DFT results

- LaCoAl$_{5}$ (P4/mmm), at 1.5 GPa: HSE calculated VBM–CBM gap 0.00 eV